Simulation summary

According to r2SCAN, fluorite-type Ga2Au has a unscreened plasma energy of free electrons of 7.73 eV, a lowest plasmon of 14.73 eV, a plasmonic quality −ε1/ε2 at 633 nm of 0.15, a sunlight absorbed by an opaque piece of 27 %, a daylight through a 10 nm film of 16 % and a mean interband ε2 from 800 to 2500 nm of 29.

According to r2SCAN+rVV10, hexagonal Si3N4 (10-10) with a tetragonal BaSrTi2O6 (100) [perovskite (110)] overlayer has a shortest distance across of 1.60 Å.